Si$_{0.51}$Mg$_{0.4}$Ta$_{0.09}$O$_{1.645}$ glass
functional: r2SCAN
remark: a learned potential made the glass
formation energy E$_{f}$: -2.918 eV atom⁻¹

Al$_{0.59}$Ta$_{0.27}$Si$_{0.14}$O$_{1.84}$ glass
functional: r2SCAN
remark: a learned potential made the glass
formation energy E$_{f}$: -3.033 eV atom⁻¹